DFT results

r2SCAN run on Hf₂ZrNi₄Bi₄ (space group I-42m, No. 121), at 300 K finished: frequency below which phonons contribute 50% of κL = 40 1/cm, frequency below which phonons contribute 90% of κL = 102 1/cm
r2SCAN+rVV10 run on K2GeSe3 (space group P-1), at 300 K finished: frequency below which phonons contribute 50% of κL = 25 1/cm, frequency below which phonons contribute 90% of κL = 97 1/cm
r2SCAN run on Gd₃Bi₅O₁₂ (space group I-43m, No. 217), at 300 K finished: frequency below which phonons contribute 50% of κL = 31 1/cm, frequency below which phonons contribute 90% of κL = 103 1/cm
r2SCAN run on MgZrO₃ (magnesium zirconate) (space group R-3, No. 148), at 600 K finished: frequency below which phonons contribute 50% of κL = 73 1/cm, frequency below which phonons contribute 90% of κL = 257 1/cm
r2SCAN run on K₂ZnGe₂O₆ (space group C222₁, No. 20), at 300 K finished: frequency below which phonons contribute 50% of κL = 48 1/cm, frequency below which phonons contribute 90% of κL = 279 1/cm
r2SCAN+rVV10 run on CdS (cadmium sulfide) (space group P6₃mc, No. 186), at 300 K finished: frequency below which phonons contribute 50% of κL = 34 1/cm, frequency below which phonons contribute 90% of κL = 71 1/cm
r2SCAN+U run on MnAlIrO₆ (space group P-31c, No. 163), at 300 K finished: frequency below which phonons contribute 50% of κL = 91 1/cm, frequency below which phonons contribute 90% of κL = 245 1/cm
r2SCAN run on Ta3Ge (space group I-4), at 300 K finished: frequency below which phonons contribute 50% of κL = 43 1/cm, frequency below which phonons contribute 90% of κL = 95 1/cm
r2SCAN run on BaCrTeO₆ (space group C2, No. 5), at 300 K finished: frequency below which phonons contribute 50% of κL = 56 1/cm, frequency below which phonons contribute 90% of κL = 181 1/cm
r2SCAN+rVV10 run on MnIn2Se2S2 (space group C2), at 600 K finished: frequency below which phonons contribute 50% of κL = 32 1/cm, frequency below which phonons contribute 90% of κL = 65 1/cm
r2SCAN run on tetragonal Nd₂MoO₆ (space group I4₁/acd, No. 142), at 300 K finished: frequency below which phonons contribute 50% of κL = 74 1/cm, frequency below which phonons contribute 90% of κL = 434 1/cm
r2SCAN run on eulytine (bismuth orthosilicate), at 600 K finished: frequency below which phonons contribute 50% of κL = 32 1/cm, frequency below which phonons contribute 90% of κL = 139 1/cm
r2SCAN+rVV10 run on WSeS (tungsten sulfoselenide) (space group P-6m2, No. 187), at 300 K finished: frequency below which phonons contribute 50% of κL = 92 1/cm, frequency below which phonons contribute 90% of κL = 133 1/cm
r2SCAN+rVV10 run on In₂TeSe₂ (space group I4₁md, No. 109), at 300 K finished: frequency below which phonons contribute 50% of κL = 18 1/cm, frequency below which phonons contribute 90% of κL = 94 1/cm
r2SCAN+rVV10 run on Cr2SeS3 (space group P3m1), at 300 K finished: frequency below which phonons contribute 50% of κL = 90 1/cm, frequency below which phonons contribute 90% of κL = 168 1/cm
r2SCAN run on Cu2ZrTe2S (space group C2/m), at 300 K finished: frequency below which phonons contribute 50% of κL = 30 1/cm, frequency below which phonons contribute 90% of κL = 66 1/cm